First-principles data

compound & symmetry & theory & remark & result \\
\hline
monoclinic BiInTe$_{3}$ & P2$_{1}$/m & r2SCAN with spin–orbit coupling & The undoped crystal's own electrons and holes change the coefficient by 10 μV/K or more up to 10¹⁹ per cm³ at 300 K, up to 10²⁰ at 600 K and up to 10²⁰ at 900 K, and the second set's often at heavier doping and lower temperature too. Those values, of which some even have their sign reversed, hang on the gap, and on giving electrons and holes the same relaxation time. r2SCAN usually makes a gap too narrow. HSE06 gives these bands a gap of 0.24 eV & Seebeck coefficient at zero doping and T = 300 K -94 μV/K; Seebeck coefficient at zero doping and T = 600 K -71 μV/K; Seebeck coefficient at zero doping and T = 900 K -53 μV/K \\
hexagonal NiPdSi & P$\bar{6}$2m & r2SCAN with spin–orbit coupling & The undoped crystal's own electrons and holes change the coefficient by 10 μV/K or more up to 10²¹ per cm³ at 300 K, up to 10²¹ at 600 K and up to 10²¹ at 900 K, and the second set's often at heavier doping and lower temperature too. Those values hang on the overlap, and on giving electrons and holes the same relaxation time & Seebeck coefficient S$_{a}$ of the undoped material at 300 K 5 μV/K; Seebeck coefficient S$_{a}$ of the undoped material at 600 K 9 μV/K; Seebeck coefficient S$_{a}$ of the undoped material at 900 K 10 μV/K; intrinsic c-axis thermopower at 300 K 17 μV/K; intrinsic c-axis thermopower at 600 K 34 μV/K; intrinsic c-axis thermopower at 900 K 45 μV/K \\
Cd3BeTe4 & I-42m & HSE06 with spin–orbit coupling & - & Seebeck coefficient at zero doping and T = 900 K -604 μV/K \\
monoclinic Hf$_{3}$N$_{4}$ (hafnium(IV) nitride) & C2/m & HSE06 with spin–orbit coupling & - & Seebeck coefficient S of the undoped material in its most conductive direction at 900 K -569 μV/K; Seebeck coefficient α without doping (second most conductive axis, T = 900 K) 162 μV/K; intrinsic Seebeck coefficient along the least conductive principal axis at 900 K 323 μV/K \\
orthorhombic CuS$_{2}$F & C222$_{1}$ & HSE06 with spin–orbit coupling & - & Seebeck coefficient S$_{a}$ of the undoped material at 300 K -9 μV/K; Seebeck coefficient S$_{a}$ of the undoped material at 600 K -15 μV/K; Seebeck coefficient S$_{a}$ of the undoped material at 900 K -22 μV/K; Seebeck coefficient along b at zero doping and T = 300 K 10 μV/K; Seebeck coefficient along b at zero doping and T = 600 K 19 μV/K; Seebeck coefficient along b at zero doping and T = 900 K 26 μV/K \\
CoAuS2 & P63/mmc & HSE06 with spin–orbit coupling & - & Seebeck coefficient S$_{a}$ of the undoped material at 600 K -111 μV/K; Seebeck coefficient S$_{a}$ of the undoped material at 900 K -78 μV/K \\
BiCuSF2 & Cmcm & r2SCAN with spin–orbit coupling & - & Seebeck coefficient at zero doping and T = 900 K -602 μV/K \\
orthorhombic Tb$_{2}$SnS$_{5}$ & Pbam & DFT-HSE06 & - & Seebeck coefficient at zero doping and T = 600 K -551 μV/K; Seebeck coefficient at zero doping and T = 900 K -428 μV/K \\
Sn3TeS8 & R-3m & HSE06 with spin–orbit coupling & - & Seebeck coefficient S$_{a}$ of the undoped material at 600 K -186 μV/K; Seebeck coefficient S$_{a}$ of the undoped material at 900 K -138 μV/K; intrinsic c-axis thermopower at 600 K -558 μV/K; intrinsic c-axis thermopower at 900 K -390 μV/K \\
monoclinic Cu$_{2}$HgSiTe$_{2}$S$_{2}$ & C2 & r2SCAN with spin–orbit coupling & The undoped crystal's own electrons and holes change the coefficient by 10 μV/K or more up to 10¹⁸ per cm³ at 600 K and up to 10¹⁹ at 900 K, and the second set's often at heavier doping and lower temperature too. Those values, of which some even have their sign reversed, hang on the gap, and on giving electrons and holes the same relaxation time. r2SCAN usually makes a gap too narrow. HSE06 gives these bands a gap of 0.96 eV & Seebeck coefficient at zero doping and T = 300 K -268 μV/K; Seebeck coefficient at zero doping and T = 600 K -186 μV/K; Seebeck coefficient at zero doping and T = 900 K -160 μV/K \\